Calculated properties

BaRh2SnP (I4mm) by r2SCAN meta-GGA => real part ε_1 of the complex permittivity for 633 nm light 3.7, imaginary part of the dielectric function at 633 nm 16
Ca2PtSn3 (Cm) by r2SCAN meta-GGA => real part ε_1 of the complex permittivity for 633 nm light 2.2, imaginary part of the dielectric function at 633 nm 23
Mg7Rh2Sn2 (Immm) by r2SCAN meta-GGA => real part ε_1 of the complex permittivity for 633 nm light -1.9, imaginary part of the dielectric function at 633 nm 19
Sr2Ca2In2N (I41/amd) by r2SCAN meta-GGA => real part ε_1 of the complex permittivity for 633 nm light 2.9, imaginary part of the dielectric function at 633 nm 15
Ge2Se3 (R-3m) by r²SCAN+rVV10 => real part ε_1 of the complex permittivity for 633 nm light 12, imaginary part of the dielectric function at 633 nm 8.8
Heusler SmCu2In by r2SCAN meta-GGA => real part ε_1 of the complex permittivity for 633 nm light 6.0, imaginary part of the dielectric function at 633 nm 17
Pd4PtCu7 (P-3m1) by r2SCAN meta-GGA => real part ε_1 of the complex permittivity for 633 nm light -13, imaginary part of the dielectric function at 633 nm 16
La3Pt8Zn (R3m) by r2SCAN meta-GGA => real part ε_1 of the complex permittivity for 633 nm light 3.6, imaginary part of the dielectric function at 633 nm 19
ScMgRh (I4mm) by r2SCAN meta-GGA => real part ε_1 of the complex permittivity for 633 nm light 0.26, imaginary part of the dielectric function at 633 nm 13
ScCo2P2 (P4/nmm) by r2SCAN meta-GGA => real part ε_1 of the complex permittivity for 633 nm light 6.8, imaginary part of the dielectric function at 633 nm 16
ZrPdGa5 (P4/mmm) by r2SCAN meta-GGA => real part ε_1 of the complex permittivity for 633 nm light -0.81, imaginary part of the dielectric function at 633 nm 25
Zr3Ni2RhZn3 (P-62m) by r2SCAN meta-GGA => real part ε_1 of the complex permittivity for 633 nm light 12, imaginary part of the dielectric function at 633 nm 20
Sc2ZrNi4Ge2Si2 (Immm) by r2SCAN meta-GGA => real part ε_1 of the complex permittivity for 633 nm light 3.3, imaginary part of the dielectric function at 633 nm 20
Pt2Cu5Au2 (C2/m) by r2SCAN meta-GGA => real part ε_1 of the complex permittivity for 633 nm light -8.5, imaginary part of the dielectric function at 633 nm 18
Mg3RhAu2 (P4/mmm) by r2SCAN meta-GGA => real part ε_1 of the complex permittivity for 633 nm light -18, imaginary part of the dielectric function at 633 nm 13
Fr2TlCuBr6 (Fm-3m) by r²SCAN+rVV10 => real part ε_1 of the complex permittivity for 633 nm light 0.05, imaginary part of the dielectric function at 633 nm 0.91
Pd3PtAg4 (Immm) by r2SCAN meta-GGA => real part ε_1 of the complex permittivity for 633 nm light -8.6, imaginary part of the dielectric function at 633 nm 14
Gd4BC2Br3 (P21/m) by r2SCAN meta-GGA => real part ε_1 of the complex permittivity for 633 nm light 6.3, imaginary part of the dielectric function at 633 nm 4.5
Rh5CuZn2B2 (P4/mbm) by r2SCAN meta-GGA => real part ε_1 of the complex permittivity for 633 nm light -2.1, imaginary part of the dielectric function at 633 nm 17
Ba2Zn3Ga4Sn (P-4m2) by r2SCAN meta-GGA => real part ε_1 of the complex permittivity for 633 nm light 2.6, imaginary part of the dielectric function at 633 nm 23
Y3ScSb4 (Cmmm) by r²SCAN+rVV10 => real part ε_1 of the complex permittivity for 633 nm light 7.9, imaginary part of the dielectric function at 633 nm 13
Y3PdGe3 (C2/m) by r2SCAN meta-GGA => real part ε_1 of the complex permittivity for 633 nm light 6.6, imaginary part of the dielectric function at 633 nm 14
Y6AsP2S3 (C2/m) by r2SCAN meta-GGA => real part ε_1 of the complex permittivity for 633 nm light 1.6, imaginary part of the dielectric function at 633 nm 0.72
MgPtAuIn (F-43m) by r2SCAN meta-GGA => real part ε_1 of the complex permittivity for 633 nm light -6.5, imaginary part of the dielectric function at 633 nm 18
Ti2Ni5Cu (I4/mmm) by r2SCAN meta-GGA => real part ε_1 of the complex permittivity for 633 nm light 8.9, imaginary part of the dielectric function at 633 nm 53
Sc2NiAg (P4/mmm) by r2SCAN meta-GGA => real part ε_1 of the complex permittivity for 633 nm light 0.63, imaginary part of the dielectric function at 633 nm 8.2
LaMnCoC2 (I-4m2) by r2SCAN meta-GGA => real part ε_1 of the complex permittivity for 633 nm light 0.43, imaginary part of the dielectric function at 633 nm 18
ScHfSi4 (Amm2) by r2SCAN meta-GGA => real part ε_1 of the complex permittivity for 633 nm light 5.1, imaginary part of the dielectric function at 633 nm 25
CaLa2In (P4/mmm) by r2SCAN meta-GGA => real part ε_1 of the complex permittivity for 633 nm light -4.4, imaginary part of the dielectric function at 633 nm 16
Cu2Ag2Zn3 (C2/m) by r2SCAN meta-GGA => real part ε_1 of the complex permittivity for 633 nm light -15, imaginary part of the dielectric function at 633 nm 5.7
BaIr3Ga2 (P6/mmm) by r2SCAN meta-GGA => real part ε_1 of the complex permittivity for 633 nm light -10, imaginary part of the dielectric function at 633 nm 14
Sc3CoNi2 (P4/mmm) by r2SCAN meta-GGA => real part ε_1 of the complex permittivity for 633 nm light 0.92, imaginary part of the dielectric function at 633 nm 9.7